DFT results

| compound | space group | functional | net moment per formula unit [μB] |
|---|---|---|---|
| Mg30SiTe32 | Cm, monoclinic | r2SCAN+rVV10 | 0.00 |
| baria (BaO) | F-43m, cubic | r2SCAN+rVV10 | 0.00 |
| Na2CdTe2 | Cmc21 | r2SCAN+rVV10 | 0.00 |
| Mg5ZrTa2N8 | Cm, monoclinic | r²SCAN | 0.00 |